Computed values

We ran HSE06 on interstitial N ($\mathrm{N_{i}}$) in Hf$_{2}$Si$_{2}$N$_{2}$O$_{5}$ glass (site-averaged) (remark: this method missed its lab check in oxides; a learned potential made the glass) and found that its E$_{vert}$(-1→0) referenced to the valence band maximum is 0.63 eV, its vertical trap depth below the conduction band edge for q = -1 → 0 is 3.70 eV, its E$_{vert}$(-2→-3) referenced to the valence band maximum is 3.41 eV, its vertical trap depth below the conduction band edge for q = -2 → -3 is 0.98 eV, its E$_{vert}$(-3→-2) referenced to the valence band maximum is 0.92 eV and its vertical trap depth below the conduction band edge for q = -3 → -2 is 3.34 eV.

We ran r2SCAN on terbium/cadmium selenide (0001) and found that its interfacial energy is -3.08 J/m2.

We ran r2SCAN on SiCl$_{3}$ in C2/m and found that its conduction band edge slope dE_c/dT at room temperature with fixed lattice parameters is -0.84 meV/K, its conduction band edge shift due to zero-point motion in a fixed cell is -215 meV and its CB edge energy shift ΔE$_{c}$ at room temperature excluding lattice expansion is -378 meV.

When neutral interstitial P ($\mathrm{P_{i}}$) in MnPt$_{5}$P in P4/mmm (28-site supercell) is calculated with r2SCAN, the electronic density of states near the Fermi level (within about 0.4 eV) is 0.315 states/eV per atom, the electron spin polarization in an energy window around E$_{F}$ is 3.76 %, the total spin magnetic moment of the cell is 18.19 μB and the maximum atom-resolved spin moment is 4.233 μB.

When Mg3TiNi4 in P4/mmm is calculated with r2SCAN, the incompressibility is 107 GPa.

When Cm(OH)$_{3}$ in P6$_{3}$/m is calculated with r2SCAN, the energy above the convex hull is 0.0 meV atom⁻¹, the cohesive energy (E$_{coh}$) is 4.75 eV per atom, the ρ$_{calc}$ is 7.50 g/cc, the total magnetic moment is 0.00 μB per formula unit and the formation energy E$_{f}$ calculated with spin–orbit coupling (SOC) is -1.981 eV per atom.

When Se substituting for P at the In$_{0.5}$Al$_{0.5}$P/In$_{0.5}$Ga$_{0.5}$P(001) heterointerface (incorporated dose: 1.55x10^14 at/cm2) is calculated with HSE06, the segregation energy from bulk In$_{0.5}$Ga$_{0.5}$P is 0.03 eV, the segregation energy from bulk In$_{0.5}$Al$_{0.5}$P is -0.02 eV and the site-energy difference ΔE (In$_{0.5}$Al$_{0.5}$P interior − In$_{0.5}$Ga$_{0.5}$P interior) is 0.05 eV.

When BaPtGe$_{2}$ in Cmcm is calculated with r2SCAN, the electric field gradient (EFG) V$_{zz}$ at barium nuclei is 10.5 ×10²¹ V/m², the asymmetry parameter η of the Ba EFG tensor is 0.87, the absolute value of the nuclear quadrupole coupling constant of barium is 59.7 MHz, the highest zero-field quadrupole resonance frequency of the Ba nuclei is 33.4 MHz, the electric field gradient (EFG) V$_{zz}$ at germanium nuclei is 5.24 ×10²¹ V/m² and the asymmetry parameter η of the Ge EFG tensor is 0.34.